hexagonal sodium cadmium antimonide (NaCdSb) [P6_3mc] was studied in r2SCAN+rVV10, where its volume per atom equals 25.6 Å3/atom.